Simulation summary

Task: estimate the hybrid DFT (HSE06) result for ZnHfN<sub>2</sub> (I-42d).
Answer: theoretical smallest direct band-gap energy E<sub>g</sub>,dir 3.81 eV, bandgap calculated with spin–orbit coupling (SOC) 3.24 eV and theoretical direct band gap with SOC 3.67 eV

Q: What does hybrid DFT (HSE06) give for Bi<sub>2</sub>O<sub>5</sub> (C2/c)?
A: The theoretical smallest direct band-gap energy E<sub>g</sub>,dir is 0.44 eV and the bandgap calculated with spin–orbit coupling (SOC) is 0.43 eV.